Simulation summary

compound & space group & method & result \\
\hline
CaO3Pd & Cmcm & r2SCAN & volume of the conventional unit cell (Z = 4) 225.5 Å³ \\
C5GeSi4Sn2 & Pm & r2SCAN & volume of the unit cell 158.9 Å³; number of atoms in the cell 12; volume per atom 13.24 Å³ \\
zinc-blende AlAs & F-43m & r2SCAN & cell volume (8 atoms) 182.9 Å³ \\
rocksalt yttrium monosulfide & - & r2SCAN & unit cell volume (8 atoms) 168.7 Å³ \\
Ac2B4CoRu3 & C2 & r2SCAN & unit cell volume (Z = 2) 304.0 Å³; volume per atom 15.20 Å³ \\
CaCuGa & C2/m & r2SCAN & volume of the unit cell (Z = 4) 234.4 Å³ \\
HgS2Zn & R3m & r2SCAN & conventional cell volume (hexagonal axes) 271.8 Å³; number of formula units Z 3 \\
InPd6 & R-3 & HSE06 & cell volume (hexagonal axes, Z = 3) 330.7 Å³ \\
TiH3 & Fm-3m & r2SCAN & unit cell volume (Z = 4) 89.44 Å³ \\
CoCuF6Na2 & P1 & r2SCAN & cell volume (Z = 1) 119.8 Å³; volume per atom 11.98 Å³ \\
Ba2H6Os & Fm-3m & r2SCAN+D3 & unit-cell volume (Z = 4) 513.7 Å³ \\
HfZr4N5 & Immm & PBEsol & unit cell volume 234.2 Å³; number of formula units Z 2 \\
TeP2O6Cl2 & P-3 & HSE06+D3 & unit cell volume (11 atoms) 220.8 Å³ \\
magnesium metavanadate & C2/m & PET-MAD-S 1.6 (machine-learned potential) & cell volume (Z = 2) 238.4 Å³; volume per atom 13.25 Å³ \\
CdF6Na2Zn & Fm-3m & PBEsol & unit-cell volume 579.8 Å³; number of formula units Z 4; volume per atom 14.50 Å³ \\
Cu2ZrGa & Fm-3m & r2SCAN & conventional cell volume (16 atoms) 236.0 Å³ \\
NbC & P63/mmc & PBEsol & volume of the conventional unit cell (4 atoms) 51.43 Å³; volume per atom 12.86 Å³ \\
MgPbSe6Sn4 & P2/m & PBEsol & unit cell volume 310.2 Å³; number of atoms in the cell 12 \\
CeCu2La3O8 & Amm2 & BEEF-vdW & unit cell volume 404.3 Å³; number of formula units Z 2; volume per atom 14.44 Å³ \\
GaInTe2 & I4/mcm & LDA & unit cell volume 439.7 Å³; number of formula units Z 4 \\
cadmium(II) oxide & P6_3/mmc & r2SCAN & unit-cell volume 61.28 Å³; number of atoms in the cell 4 \\
α-lithium gallium oxide & - & r2SCAN & conventional cell volume (hexagonal axes, Z = 3) 105.5 Å³ \\
FFe2O4Si & P-1 & r2SCAN+U & unit cell volume (Z = 2) 188.2 Å³; volume per atom 11.76 Å³ \\
Ba2Zn3Sn & Pmm2 & PBEsol & unit cell volume 173.5 Å³; number of atoms in the cell 6; volume per atom 28.92 Å³ \\